Crystal & Space group & Method & Result \\
\hline
NbFeB & P$\bar{6}$2m & DFT (r2SCAN) & cell volume 100.1 Å³; number of atoms in the cell 9 \\
KSn$_{2}$Se$_{4}$ & Cm & PET-MAD-S 1.6 (machine-learned potential) & cell volume 934.1 Å³; number of formula units Z 4 \\